First-principles data

tetragonal NbOCl₃ (space group P4̄2₁m, No. 113) was studied in r²SCAN+rVV10, where its E(VB) − E(VB−1) equals 0.00 eV.
Rb₂AgInCl₆ double perovskite was studied in r²SCAN+rVV10, where its E(VB) − E(VB−1) equals 0.00 eV.
Within r2SCAN, trigonal NaBe₂In₃F₈ (space group P3̄m1, No. 164) is found to have an E(VB) − E(VB−1) of 0.00 eV.
Within r²SCAN+rVV10, monoclinic Rb₂Ag₂ThTe₄ (space group C2/m, No. 12) is found to have an E(VB) − E(VB−1) of 0.36 eV.
Tl3Sb2AsTe6 (space group C2/m) was studied in r²SCAN+rVV10, where its E(VB) − E(VB−1) equals 0.57 eV.
Within r²SCAN+rVV10, Hg3H2As2O8 (space group C2/c) is found to have an E(VB) − E(VB−1) of 0.31 eV.
tetragonal Cs₂CdPdCl₆ (space group I4/mmm, No. 139) was studied in r²SCAN+rVV10, where its E(VB) − E(VB−1) equals 0.66 eV.
Within r²SCAN+rVV10, Ca5Se4S (space group Immm) is found to have an E(VB) − E(VB−1) of 0.00 eV.
Within r2SCAN, rhombohedral Na₃Ga₃GeO₈ (space group R3̄m, No. 166) is found to have an E(VB) − E(VB−1) of 0.03 eV.
rhombohedral BaCaSbI (space group R3̄m, No. 166) was studied in r²SCAN+rVV10, where its E(VB) − E(VB−1) equals 0.00 eV.
orthorhombic RbCl₃ (space group Pnma, No. 62) was studied in r²SCAN+rVV10, where its E(VB) − E(VB−1) equals 0.00 eV.
rhombohedral In₂(CN₂)₃ (space group R3̄c, No. 167) was studied in r2SCAN, where its E(VB) − E(VB−1) equals 0.00 eV.